First-principles data

DFT (r2SCAN) gives V2FeSi (Ama2) a D(E_F) of 0.67 per eV per atom. DFT (r2SCAN) predicts that Bi2O2F6 (P21/c, no. 14) has a net spin moment of 0.0 μ_B/atom. DFT (r2SCAN) predicts that Mo3Al2Ge4 (C2) has a principal component of the electric field gradient at the aluminum site of -1.83 ×10²¹ V/m², an asymmetry parameter η of the Al EFG tensor of 0.40, a magnitude of C_Q(Al) of 6.49 MHz and a highest-frequency Al NQR line of 1.89 MHz. r2SCAN+rVV10 and r2SCAN gives SrMgTe2 (R-3m) a Frohlich constant for electrons of 1.31, an electron-polaron binding energy E_b of 36 meV, an electron effective mass including polaronic renormalisation of 0.50 m0, a hole–LO-phonon Fröhlich coupling α_h of 1.32, an E_bind of the hole polaron of 36 meV and a h⁺ polaron eff. mass of 0.49 m0. DFT (PBEsol) predicts that LuBrI2 (P21/m, no. 11) has a lowest zone-center optical phonon frequency (negative if imaginary) of 25.59 cm^-1, a ⟨ε_∞⟩ of 4.495 and an isotropically averaged refractive index n(λ → ∞) of 2.120. r2SCAN+U gives CoTe6O13 (P-1, no. 2) (at T = 300 K) a cutoff frequency for 50% of the phonon heat transport in 100 nm grains of 37 cm^-1 and a cutoff frequency for 90% of the phonon heat transport in 100 nm grains of 203 cm^-1. DFT (r2SCAN) predicts that AlRhHf4 (I422, no. 97) has a compression modulus of 134 GPa. DFT (r2SCAN) predicts that Sc3Ni2Al4 (P-6) has a PDOS(E_F) of scandium 3d orbitals per eV per atom of Sc of 0.41, a PDOS(E_F) of nickel 3d orbitals per eV per atom of Ni of 0.20 and a PDOS(E_F) of aluminum 3p orbitals per eV per atom of Al of 0.18. DFT (r2SCAN) gives the (101) surface plane of AgCa5 (P4/mmm, no. 123) (11.0 Å thick film) a density of states within about 0.2 eV of the Fermi energy of 1.184 states/eV per atom. DFT (r2SCAN) predicts that AuAgCuPt (P4mm, no. 99) has a shear modulus G of 45.1 GPa, a modulus of elasticity in tension of 124 GPa, a Poisson's ratio ν of 0.37, a density of 15.2 g/cm³, a bulk modulus under hydrostatic loading of 162 GPa and a Ranganathan–Ostoja-Starzewski anisotropy index of 0.86. DFT (PBEsol) predicts that Mn2Fe3 (Fmmm) (at 6 GPa) has a lowest zone-center optical phonon frequency (negative if imaginary) of -127.1 cm^-1. r2SCAN+SOC predicts that valence-band holes in Ag4CaF6 (P1, no. 1) (remark: The undoped crystal's own electrons and holes change the coefficient by 10 μV/K or more up to 10¹⁸ per cm³ at 600 K and up to 10¹⁹ at 900 K, and the second set's often at heavier doping and lower temperature too. Those values, of which some even have their sign reversed, hang on the gap, and on giving electrons and holes the same relaxation time. r2SCAN usually makes a gap too narrow. HSE06 gives these bands a gap of 2.35 eV; The holes are so heavy that they may hop rather than move in bands, which the calculation assumes) has an absolute Seebeck coefficient S(T = 900 K) at doping level N = 1e+18 cm⁻³ of -538 uV/K, an absolute Seebeck coefficient S(T = 900 K) at doping level N = 1e+19 cm⁻³ of 380 uV/K, an absolute Seebeck coefficient S(T = 900 K) at doping level N = 1e+20 cm⁻³ of 451 uV/K and an absolute Seebeck coefficient S(T = 900 K) at doping level N = 1e+21 cm⁻³ of 255 uV/K.